Task: estimate the DFT-r2SCAN result for monoclinic Ag5TeO5 in #12.
Answer: bare Drude plasma energy 1.86 eV, minimum unscreened ħω_p over polarizations 0.73 eV, lowest volume plasmon energy E_p 1.10 eV, onset of interband transitions 1.10 eV, spectral width of the transmission window above the plasmon 0.00 eV and solar absorptance of an opaque sample 76 %

Task: estimate the DFT-r2SCAN result for Ca3Mg2Pd4 in C2/m.
Answer: elastic constant C11 72.6 GPa, elastic constant C12 38.7 GPa, elastic constant C13 41.2 GPa, elastic constant C22 96.5 GPa, elastic constant C23 47.7 GPa and elastic constant C33 94.7 GPa